Computed values

When trigonal CoO₆PtSb (space group P3̄1c) is calculated with r²SCAN+U, the absolute local spin moment on Co including SOC is 2.72 Bohr magnetons, the absolute local spin moment on Pt including SOC is 0.17 Bohr magnetons and the net spin moment with SOC is 3.84 μB per formula unit. When cubic intermetallic HfTaFe₄ (space group F4̄3m) is calculated with r2SCAN, the absolute local spin moment on Hf including SOC is 0.42 Bohr magnetons, the absolute local spin moment on Ta including SOC is 0.66 Bohr magnetons, the absolute local spin moment on Fe including SOC is 2.38 Bohr magnetons and the net spin moment with SOC is 7.44 μB per formula unit. When monoclinic K₂TlNpBr₆ (potassium thallium neptunium bromide) (space group P2₁/c) is calculated with r²SCAN+U, the absolute local spin moment on Np including SOC is 3.65 Bohr magnetons and the net spin moment with SOC is 3.88 μB per formula unit. When trigonal CaEu₂Po₃ (space group P3̄m1) is calculated with r²SCAN+rVV10, the absolute local spin moment on Eu including SOC is 6.89 Bohr magnetons and the net spin moment with SOC is 13.97 μB per formula unit. We ran r2SCAN on monoclinic intermetallic FeNiPt (space group Cm) and found that its absolute local spin moment on Fe including SOC is 3.22 Bohr magnetons, its absolute local spin moment on Ni including SOC is 0.84 Bohr magnetons, its absolute local spin moment on Pt including SOC is 0.39 Bohr magnetons and its net spin moment with SOC is 4.27 μB per formula unit. We ran r2SCAN on ZrNiAuAl (space group P63mc) and found that its absolute local spin moment on Ni including SOC is 0.16 Bohr magnetons and its net spin moment with SOC is 0.25 μB per formula unit. We ran r2SCAN on NiRh4Ir4 (space group I4/mmm) and found that its absolute local spin moment on Ni including SOC is 0.36 Bohr magnetons. We ran r²SCAN+U on CsCrW2O8 (space group P-3m1) and found that its absolute local spin moment on Cr including SOC is 2.38 Bohr magnetons. We ran r2SCAN on rhombohedral intermetallic CoIr₂Al₄ (space group R3̄m) and found that its absolute local spin moment on Co including SOC is 0.96 Bohr magnetons and its net spin moment with SOC is 0.75 μB per formula unit. When CePd2Sn4 (space group Cmcm) is calculated with r2SCAN, the absolute local spin moment on Ce including SOC is 1.02 Bohr magnetons and the net spin moment with SOC is 1.10 μB per formula unit. When Ag2Pb2NpO6 (space group C2/m) is calculated with r2SCAN, the absolute local spin moment on Np including SOC is 0.80 Bohr magnetons and the net spin moment with SOC is 0.93 μB per formula unit. We ran r²SCAN+U on cubic BiCuF₆ (bismuth copper fluoride) (space group Fm3̄m) and found that its absolute local spin moment on Cu including SOC is 1.12 Bohr magnetons. We ran r²SCAN+rVV10 on triclinic CrMoTe₄ (chromium molybdenum telluride) (space group P1) and found that its absolute local spin moment on Cr including SOC is 2.88 Bohr magnetons and its net spin moment with SOC is 0.10 μB per formula unit. When PbMnNpO5 (space group P-1) is calculated with r²SCAN+U, the absolute local spin moment on Mn including SOC is 3.98 Bohr magnetons, the absolute local spin moment on Np including SOC is 1.10 Bohr magnetons and the net spin moment with SOC is 5.94 μB per formula unit. We ran r²SCAN+U+rVV10 on monoclinic HgCrCl₂ (mercury chromium chloride) (space group C2/m) and found that its absolute local spin moment on Cr including SOC is 3.28 Bohr magnetons. We ran r²SCAN+rVV10 on LiTlNbCl6 (space group P-31c) and found that its absolute local spin moment on Nb including SOC is 0.64 Bohr magnetons and its net spin moment with SOC is 1.00 μB per formula unit. We ran r²SCAN+U on trigonal CsGaUI₆ (cesium gallium uranium iodide) (space group P3̄1c) and found that its absolute local spin moment on U including SOC is 1.95 Bohr magnetons. We ran r²SCAN+rVV10 on monoclinic Na₂PaNpTe₄ (sodium protactinium neptunium telluride) (space group P2/m) and found that its absolute local spin moment on Pa including SOC is 1.31 Bohr magnetons and its absolute local spin moment on Np including SOC is 3.77 Bohr magnetons. We ran r²SCAN+U on monoclinic PbIn₂NpCl₈ (lead indium neptunium chloride) (space group P2/m) and found that its absolute local spin moment on Np including SOC is 2.73 Bohr magnetons. We ran r2SCAN on hexagonal Yb₅Ru₁₉P₁₂ (ytterbium ruthenium phosphide) (space group P6̄2m) and found that its absolute local spin moment on Yb including SOC is 0.26 Bohr magnetons and its net spin moment with SOC is 1.91 μB per formula unit. We ran r2SCAN on orthorhombic intermetallic CePtGa (space group Pnma) and found that its absolute local spin moment on Ce including SOC is 0.87 Bohr magnetons and its net spin moment with SOC is 1.01 μB per formula unit. When tetragonal intermetallic RhPd₂Pt₉ (space group P4/mmm) is calculated with r2SCAN, the absolute local spin moment on Rh including SOC is 0.76 Bohr magnetons and the absolute local spin moment on Pd including SOC is 0.06 Bohr magnetons. We ran r²SCAN+U on Ba2GdNpO6 (space group Fm-3m) and found that its absolute local spin moment on Gd including SOC is 6.79 Bohr magnetons, its absolute local spin moment on Np including SOC is 1.70 Bohr magnetons and its net spin moment with SOC is 8.86 μB per formula unit. When CsPdUS3 (space group Cmcm) is calculated with r²SCAN+rVV10, the absolute local spin moment on U including SOC is 1.27 Bohr magnetons. We ran r²SCAN+rVV10 on orthorhombic Cs₂Pt₃US₆ (cesium platinum uranium sulfide) (space group Fmmm) and found that its absolute local spin moment on U including SOC is 1.71 Bohr magnetons and its net spin moment with SOC is 1.89 μB per formula unit. We ran r2SCAN on cubic intermetallic Y₁₂Fe₆Sn (space group Im3̄) and found that its absolute local spin moment on Fe including SOC is 2.24 Bohr magnetons and its net spin moment with SOC is 8.84 μB per formula unit. When triclinic CrO₂₄P₆Sb₂V₃ (space group P1) is calculated with r²SCAN+U, the absolute local spin moment on Cr including SOC is 2.35 Bohr magnetons, the absolute local spin moment on V including SOC is 1.52 Bohr magnetons and the net spin moment with SOC is 1.00 μB per formula unit. We ran r2SCAN on rhombohedral Mn₃Sn₂Se₂ (manganese tin selenide) (space group R3̄m) and found that its absolute local spin moment on Mn including SOC is 3.60 Bohr magnetons and its net spin moment with SOC is 3.40 μB per formula unit. We ran r2SCAN on monoclinic O₆PuSbTl (space group Cm) and found that its absolute local spin moment on Pu including SOC is 1.77 Bohr magnetons. When spinel Cr₂CuTe₄ is calculated with r²SCAN+rVV10, the absolute local spin moment on Cr including SOC is 3.08 Bohr magnetons and the net spin moment with SOC is 5.56 μB per formula unit. When tetragonal Ba₂Cu₂O₈PbTl₂ (space group I4/mmm) is calculated with r2SCAN, the absolute local spin moment on Cu including SOC is 0.48 Bohr magnetons. When cubic Rb₂PuBr₆ (rubidium plutonium bromide) (space group Fm3̄m) is calculated with r²SCAN+rVV10, the absolute local spin moment on Pu including SOC is 3.80 Bohr magnetons.